Computed values

r²SCAN run on MgBeMo2N4 in #156 finished: calculated band gap = 0.75 eV
r2SCAN+rVV10 run on Rb4Ca3WO8 in #194 finished: calculated band gap = 2.63 eV
HISS run on Nb2Al in I4/mmm, on the lattice of Nb2In finished: calculated band gap = 0.00 eV [experiment: unstrained Nb2Al (phase not stated): band gap = 0 eV (metallic, no gap)]
HSE12s run on GaSb in #166, +1% [0001] uniaxial strain finished: calculated band gap = 0.45 eV [experiment: unstrained GaSb (F-43m): band gap = 0.68 eV (300 K)]
HSE06 run on LiMn2O2(PO4)2 in #1 finished: calculated band gap = 2.62 eV
HSE06 run on TlGeVBr6 in #149 finished: calculated band gap = 1.53 eV
HSE06 run on Rh2Co3Ni in P3m1, (11-20) surface, 5.1 Å film finished: calculated band gap = 0.00 eV
GW (G0W0@r2SCAN) run on KPH in P1 finished: calculated band gap = 3.70 eV
LDA (VWN) run on Rb3CoH6 in #225 finished: calculated band gap = 1.72 eV
HSE06 run on C9H14Br4 in #2 finished: calculated band gap = 4.64 eV
HSE06 run on BaBiBSe4 in #12 finished: calculated band gap = 1.91 eV
HSE06 run on Eu2O(OH)2 in #164 finished: calculated band gap = 1.29 eV
G0W0 with spin-orbit coupling run on NaSrAs in P-62m finished: calculated band gap = 1.90 eV
r²SCAN run on Pd6BiSe2 in I4mm finished: calculated band gap = 0.00 eV
HSE06 run on YFe0.5Ti0.5O3 in #62, random solid solution finished: calculated band gap = 1.70 eV
HSE06 run on Cu2SnS2Se in #36 finished: calculated band gap = 0.61 eV